Computed values

Within DFT-PBEsol, orthorhombic magnesium cadmium selenide (MgCd2Se3) (space group Cmc21, #36) is found to have a unit cell volume (24 atoms) of 658.7 Å³.

cubic K2Cd(CN)4 (space group Fd-3m, #227) was studied in DFT-PBE, where its unit cell volume (Z = 8) equals 2220 Å³.

Ga2AlB2Sb5 (space group R3m) was studied in DFT-HSE06, where its unit cell volume (hexagonal axes) equals 731.7 Å³ and its number of formula units Z equals 3.

Within DFT-r2SCAN, orthorhombic LaNi intermetallic (space group Cmcm, #63) is found to have a unit cell volume (8 atoms) of 181.9 Å³.

Within HSEsol, monoclinic Cu2ZnSnSeTe3 (space group Cm, #8) is found to have a unit cell volume of 424.0 Å³ and a number of formula units Z of 2.

Within DFT-r2SCAN, cubic barium tungsten oxide (Ba3WO6) (space group Fm-3m, #225) is found to have a unit cell volume (Z = 4) of 693.6 Å³ and a volume per atom of 17.34 Å³.

Within DFT-HSE06, YPt2B2C (space group I4/mmm) is found to have a unit cell volume (12 atoms) of 152.9 Å³.

SiGe (space group P3m1) was studied in DFT-PBEsol, where its unit cell volume equals 212.4 Å³ and its number of formula units Z equals 5.

Hg2PtCu3 (space group P-3m1) was studied in r2SCAN+SOC, where its unit cell volume (6 atoms) equals 89.81 Å³ and its volume per atom equals 14.97 Å³.

Within DFT-PBEsol, monoclinic potassium europium palladium oxide (KEuPdO3) (space group C2/m, #12) is found to have a unit cell volume of 359.0 Å³ and a number of formula units Z of 4.

Within DFT-r2SCAN, tetragonal Zr2MoPd intermetallic (space group P4/mmm, #123) is found to have a unit cell volume (4 atoms) of 74.28 Å³.

tetragonal vanadium zinc carbide (VZnC) (space group P4/nmm, #129) was studied in DFT-r2SCAN, where its unit cell volume equals 847.9 Å³ and its number of atoms in the cell equals 78.

tetragonal Ni3Cu5 intermetallic (space group P4mm, #99) was studied in PET-OMat-S (machine-learned potential), where its unit cell volume equals 90.61 Å³, its number of formula units Z equals 1 and its volume per atom equals 11.33 Å³.

chalcopyrite LiInTe2 (space group I-42d, #122) was studied in DFT-HSE06, where its unit cell volume equals 530.2 Å³, its number of formula units Z equals 4 and its volume per atom equals 33.14 Å³.

rhombohedral SrAlInSnO6 (space group R3, #146) was studied in MACE-MPA-0+D3(BJ) (machine-learned potential), where its unit cell volume (hexagonal axes, 30 atoms) equals 439.8 Å³.

trigonal calcium magnesium phosphide (CaMg2P2) (space group P-3m1, #164) was studied in vdW-DF3-opt1, where its unit cell volume equals 105.7 Å³ and its number of formula units Z equals 1.

hexagonal ZrAgAl intermetallic (space group P-62m, #189) was studied in DFT-PBEsol, where its unit cell volume (Z = 3) equals 164.8 Å³ and its volume per atom equals 18.31 Å³.

orthorhombic TiSSe (space group Pmn21, #31) was studied in rev-vdW-DF2, where its unit cell volume equals 251.2 Å³ and its number of atoms in the cell equals 12.

Within LAK, orthorhombic Ag2Nb(S2)(P2S6) (space group Pnma, #62) is found to have a unit cell volume (104 atoms) of 2347 Å³.

cubic CaSO4 (space group F-43m, #216) was studied in PBEsol+D3, where its unit cell volume equals 605.1 Å³ and its number of atoms in the cell equals 24.

Within vdW-DF-cx, tetragonal lithium silver bromide (LiAg4Br5) (space group I4/m, #87) is found to have a unit cell volume (Z = 2) of 449.9 Å³ and a volume per atom of 22.50 Å³.

Within DFT-r2SCAN, orthorhombic yttrium iridium phosphide (Y3Ir6P5) (space group Pmmn, #59) is found to have a unit cell volume of 457.5 Å³ and a number of atoms in the cell of 28.

MoAs2 (space group C2/m) was studied in DFT-PBEsol, where its unit cell volume (12 atoms) equals 199.3 Å³ and its volume per atom equals 16.61 Å³.

orthorhombic TaVNbRu intermetallic (space group Imma, #74) was studied in DFT-r2SCAN, where its unit cell volume (Z = 4) equals 249.1 Å³ and its volume per atom equals 15.57 Å³.

Within DFT-r2SCAN, rhombohedral La2Fe5Ir12 intermetallic (space group R-3m, #166) is found to have a unit cell volume (hexagonal axes, 57 atoms) of 901.2 Å³.

rhombohedral Sc2NSe (space group R-3m, #166) was studied in DFT-r2SCAN, where its unit cell volume (hexagonal axes) equals 184.7 Å³, its number of atoms in the cell equals 12 and its volume per atom equals 15.39 Å³.

Within SevenNet-l3i5 (machine-learned potential), wolframite-type NiMoO4 (space group P2/c) is found to have a unit cell volume of 133.2 Å³ and a number of formula units Z of 2.

Within SevenNet-l3i5 (machine-learned potential), B20 PtAl (space group P213, #198) is found to have a unit cell volume (8 atoms) of 118.9 Å³.

monoclinic ordered In0.5Ga1.5Se2Te (space group Cm, #8) was studied in DFT-PBEsol, where its unit cell volume (20 atoms) equals 555.7 Å³.

orthorhombic niobium oxide (Nb14O17) (space group Cmmm, #65) was studied in DFT-r2SCAN, where its unit cell volume equals 806.0 Å³ and its number of formula units Z equals 2.

monoclinic Al3PAs2 (space group C2, #5) was studied in MACE-MPA-0 (machine-learned potential), where its unit cell volume (Z = 4) equals 538.0 Å³ and its volume per atom equals 22.42 Å³.

Within PBE+D3(BJ), hexagonal AlBNP (space group P-6m2, #187) is found to have a unit cell volume of 56.04 Å³ and a number of formula units Z of 1.